When BaPdSi2 in P4/nmm is calculated with r2SCAN meta-GGA, the cell volume V is 193.3 Å³, the number of atoms in the cell is 8 and the volume per atom is 24.16 Å³.
We ran PET-MAD-S 1.6+D3(BJ) (machine-learned potential) on Cs2CaH2Cl2 in P4/mmm and found that its cell volume V (Z = 1) is 227.5 Å³.
We ran HSE06 hybrid DFT on CsOsF6 in R-3m and found that its cell volume V (hexagonal axes) is 475.3 Å³ and its number of atoms in the cell is 24.
We ran DFT-LDA on cubic strontium difluoride in Fm-3m and found that its cell volume V (12 atoms) is 182.9 Å³.
When tantalum(IV) carbide in P-62m is calculated with AM05, the cell volume V is 71.08 Å³ and the number of atoms in the cell is 6.
When ordered W0.5Mo0.5S2 in P-6m2 is calculated with GFN1-xTB (tight binding) (remark: doubtful: it relaxed to a cell whose proportions differ from the given one's by over 8%), the cell volume V is 103.8 Å³ and the number of atoms in the cell is 6.
When Sn2GeAs4 in P-421m is calculated with r2SCAN+rVV10, the cell volume V (Z = 2) is 353.9 Å³.
When Zn4S3Te in R3m is calculated with HSE06 hybrid DFT, the cell volume V (hexagonal axes) is 529.8 Å³, the number of formula units Z is 3 and the volume per atom is 22.08 Å³.
When Na4CoS4 in P-421c is calculated with r2SCAN meta-GGA, the cell volume V (Z = 2) is 398.3 Å³ and the volume per atom is 22.13 Å³.
When BaCd2Ge2 in I4/mmm is calculated with r2SCAN meta-GGA, the cell volume V (10 atoms) is 251.6 Å³.
We ran PET-OMat-S (machine-learned potential) on cubic HfO2 in Fm-3m and found that its cell volume V (12 atoms) is 130.4 Å³.
When CsMgInBr2Cl4 in C2 is calculated with r2SCAN meta-GGA, the cell volume V (Z = 2) is 612.9 Å³.
When Ti in Fm-3m is calculated with r2SCAN meta-GGA, the cell volume V is 69.44 Å³ and the number of atoms in the cell is 4.
We ran r2SCAN+rVV10 on ZnWSe4 in C2/c and found that its cell volume V (24 atoms) is 598.6 Å³ and its volume per atom is 24.94 Å³.
When GaAlIn3BAs6 in Cm is calculated with r2SCANh+SOC, the cell volume V (Z = 2) is 565.4 Å³.
We ran SevenNet-l3i5 (machine-learned potential) on cubic perovskite CsHgF3 in Pm-3m and found that its cell volume V (Z = 1) is 101.6 Å³.